Simulation summary

xenotime-type scandium phosphate, substitutional Mg impurity at the Sc site / r2SCAN with HSE06 band edges (remark: further charges may be stable) / emission linewidth at 300 K for electron capture by the 0 charge state: 0.73 eV
orthorhombic MgZnSe2 (Pmc21), Zn on the Se site, crystallographic site 2b, atomic coordinates (0.5, 0.34, 0.87) / r2SCAN+rVV10 with HSE06 band edges (remark: further charges may be stable) / emission linewidth at 300 K for electron capture by the +2 charge state: 0.46 eV
tetragonal Na5Nd4Si4O16F (I-4), substitutional Mg impurity at the Nd site / r2SCAN with HSE06 band edges (remark: further charges may be stable) / emission linewidth at 300 K for electron capture by the 0 charge state: 0.80 eV
sinoite (disilicon dinitride oxide), substitutional P impurity at the O site / r2SCAN with HSE06 band edges / emission linewidth at 300 K for electron capture by the 0 charge state: 0.66 eV